Simulation summary

## C<sub>4</sub>H<sub>8</sub>Cl<sub>2</sub>CoO<sub>2</sub> [C2/c, no. 15], temp. 300 K
r²SCAN+rVV10 results
constant-volume volumetric heat capacity ρc_v: 1.67 MJ/(m³ K)

## Ba2(CN2)F2 [P-3m1], at 300 K
r²SCAN results
constant-volume volumetric heat capacity ρc_v: 1.66 MJ/(m³ K)
100 × F<sub>cubic</sub>/F<sub>harmonic</sub> at classical thermal displacements: 19